Computed values

manganese aluminum [Pm-3m], -0.8% (110) biaxial strain | MACE-MPA-0 (machine-learned potential) | frequency of the lowest Γ-point optical mode (negative values denote imaginary frequencies): 265.4 cm-1